Computed values

When the (11-20) surface of Rb2NaMnH6 (space group P-3m1) (11.9 Å film) is calculated with DFT-PBEsol, the magnetic moment is 0.2 μB/atom.
We ran r²SCAN+rVV10 on C11H12Cl3N2O2PS (space group P-1) and found that its volume is 12 Å³/atom.
We ran r²SCAN shifted to the HSE06 gap on Cs2Sn(IO3)6 (space group #148) and found that its refractive index at long wavelengths is 1.94, its electronic permittivity is 3.76, its refractive index at 589 nm is 1.99, its birefringence at long wavelengths is 0.093, its birefringence at 589 nm is 0.100 and its Abbe number is 25.
When the 193Ir Mössbauer spectrum of IrO(PO4) (space group C2/c) is calculated with DFT (r2SCAN), the isomer shift against Ir metal (Ir) is -0.53 mm/s.
We ran DFT (r2SCAN) on mu-Ta6Fe7 and found that its states at the Fermi level per eV per atom of its element (Ta 5d) is 0.84 and its states at the Fermi level per eV per atom of its element (Fe 3d) is 0.58.
We ran r²SCAN+rVV10 on a Ta (111) contact to 1L-HfSe2 and found that its unrelaxed work of separation is 1.87 J/m², its spacing is 1.90 Å, its work function of the contact is 3.75 eV and its change of vacuum level on adding the sheet is 1.09 eV.
We ran DFT (r2SCAN) on TlInB2O6 (space group #148) (biaxial ε_∥ = -1%, (11-20) plane) and found that its lattice constant c is 15.65 Å, its density is 6.647 g/cm³, its mean distance to the nearest neighbour is 1.540 Å, its shortest distance from In to its first shell of neighbours is 2.146 Å, its longest distance from In to its first shell of neighbours is 2.171 Å and its strain normal to the (11-20) plane is 0.883 %.
We ran DFT (r2SCAN) on the terbium tungsten boride Tb3WB7 (space group #63) and found that its shear modulus is 153 GPa, its Young's modulus is 356 GPa, its Poisson ratio is 0.17, its density is 9.22 g/cm³, its hydrostatic bulk modulus is 177 GPa and its universal anisotropy index is 0.13.
We ran DFT (LDA) on VMoSi3Ge (space group #8) (biaxial ε_∥ = +1.5%, (100) plane) and found that its density of states within about 0.2 eV of the Fermi level is 0.356 states/eV per atom, its energy relative to the unstrained cell is 7.657 meV/atom and its mean in-plane stress, positive in tension is 6.099 GPa.
We ran r²SCAN+rVV10 with HSE06 band edges on RuAl2 (111) on top of cubic C (111) and found that its valence offset (film less substrate) is 1.35 eV and its conduction offset (film less substrate) is -3.36 eV.
We ran r²SCAN+rVV10 on the francium osmium oxide Fr4OsO4 (space group #87) and found that its hole mass (in the ab plane) is 17 m_e and its hole mass (along c) is 22 m_e.
We ran hybrid DFT (HSE06) on V_Br in C8H12Br2O4 (space group #14) and found that its transition level above valence band (+1/0) is 2.01 eV, its transition level below conduction band (+1/0) is 3.67 eV, its transition level above valence band (0/-1) is 4.45 eV and its transition level below conduction band (0/-1) is 1.23 eV.
When NaLiB2C2 (space group #187) (4/4 superlattice) is calculated with DFT (r2SCAN), the density is 2.461 g/cm³, the mean distance to the nearest neighbour is 1.899 Å, the lattice constant a is 2.774 Å, the lattice constant c is 30.60 Å, the mean distance from Li to its 12 nearest neighbours is 2.371 Å and the mean distance from Na to its 12 nearest neighbours is 2.624 Å.
We ran DFT (r2SCAN) on FeCoAl2 intermetallic (space group #123) and found that its volume is 12 Å³/atom.
When Tutton salt Tl2Cu(SO4)2·6H2O is calculated with r²SCAN+U, the nearest neighbours (H–O) is 0.98 Å, the nearest neighbours (S–O) is 1.48 Å, the nearest neighbours (Cu–O) is 1.95 Å and the nearest neighbours (Tl–O) is 2.85 Å.
We ran DFT (r2SCAN) on Cm4Se7S (space group #1) and found that its sizes of spin moments (with spin-orbit coupling, Cm) is 6.60 μB.
When SrAg2Ga intermetallic (space group #166) (-1.6% uniaxial deformation along [1-100]) is calculated with DFT-PBEsol (remark: without LO-TO splitting), the highest zone-center phonon is 184 cm-1.
We ran DFT (r2SCAN) on KTi2SbO6 (space group #15) and found that its energy above hull is 76 meV/atom, its cohesive energy is 5.61 eV/atom, its density is 3.56 g/cm³ and its formation energy with spin-orbit coupling is -2.621 eV/atom.
When Ca3Bi2 intermetallic (space group #164) (at T = 300 K) is calculated with r²SCAN+rVV10, the frequency below which heat is carried in 100 nm grains (50%) is 37 cm-1 and the frequency below which heat is carried in 100 nm grains (90%) is 119 cm-1.
When the cesium potassium bismuth phosphide Cs4K2BiP (space group #187) is calculated with r²SCAN+rVV10, the electrons per atom (filled shells, Bi 6p) is 4.8, the band centre from the valence band top (filled shells, Bi 6p) is -0.43 eV, the electrons per atom (filled shells, P 3p) is 4.7 and the band centre from the valence band top (filled shells, P 3p) is -0.33 eV.
We ran DFT (r2SCAN) on Ca2Pt4ZnSb3 (space group P-4m2) and found that its states at the Fermi level is 0.42 per eV per atom.
We ran DFT (r2SCAN) on infinite-layer CaCuO2 and found that its elastic constant (C11) is 333 GPa, its elastic constant (C12) is 165 GPa, its elastic constant (C13) is 34.1 GPa, its elastic constant (C33) is 200 GPa, its elastic constant (C44) is 40.3 GPa and its elastic constant (C66) is 139 GPa.
When Al (111) in contact with Sb2O3 (100) (valentinite structure) is calculated with r²SCAN+rVV10 (remark: this method failed its lab check), the work of separation is 0.24 J/m², the work of adhesion (at most twice the metal's surface energy) is 0.24 J/m² and the contact angle is 140 degrees.
When the tantalum vanadium fluoride TaVF6 (space group #166) is calculated with r²SCAN+U and HSE06 (remark: has imaginary modes), the electronic permittivity is 2.28, the refractive index is 1.51, the birefringence is 0.008, the reflectance below the gap is 0.041, the electronic polarisability is 9.39 Å³ per formula unit and the highest polar longitudinal frequency is 657 cm-1.